Calculated properties

r2SCAN meta-GGA gives rhombohedral SrCu3Se3 [R-3] an energy above the convex hull of 54 meV per atom, a crystal binding energy relative to isolated atoms of 3.77 eV atom⁻¹, a N(EF) of 0.57 per eV per atom, an unenhanced Sommerfeld coefficient γ of 9.31 mJ/(mol K²) and a calculated density of 5.64 g/cm^3.